At the r2SCAN+rVV10 level, a film of Ag2F(01-11) on SmSI(0001) shows a shortest nearest-neighbour distance across the interface of 3.08 Å and an interfacial dipole energy of 0.67 eV.
According to r2SCAN+rVV10, a film of Pd(111) on Lu2Sn2O7(110) has a shortest nearest-neighbour distance across the interface of 2.08 Å and an interfacial dipole energy of 0.81 eV.